First-principles data

tin mercury selenide SnHgSe2, isolated sheet, parallel-stacked bilayer, Se on top of Se / PET-OMat-S+D3(BJ) (machine-learned potential) / interlayer binding energy E_b of the two sheets: 0.202 J m⁻²
Sc2Se3, sheet, two layers, turned 180°, Se over a deeper Se / r2SCAN+D3(BJ) (remark: doubtful: two programs disagree under rev-vdW-DF2) / interlayer binding energy E_b of the two sheets: 0.306 J m⁻²